First-principles data

ZrFe4Au (No. 216) was studied in r2SCAN meta-GGA, where its sizes of spin moments (with spin-orbit coupling, Zr) equals 0.60 μB, its sizes of spin moments (with spin-orbit coupling, Fe) equals 2.66 μB and its net spin moment (with spin-orbit coupling) equals 9.27 μB per formula unit.

GaCmI (No. 164) was studied in r²SCAN+rVV10, where its sizes of spin moments (with spin-orbit coupling, Cm) equals 6.71 μB.

La3Cr2AmV2O12 (P2) was studied in r²SCAN+U, where its sizes of spin moments (with spin-orbit coupling, Cr) equals 2.34 μB, its sizes of spin moments (with spin-orbit coupling, Am) equals 5.43 μB and its sizes of spin moments (with spin-orbit coupling, V) equals 1.41 μB.

KHgPdF6 (C2) was studied in r2SCAN meta-GGA, where its sizes of spin moments (with spin-orbit coupling, Pd) equals 0.61 μB and its net spin moment (with spin-orbit coupling) equals 1.00 μB per formula unit.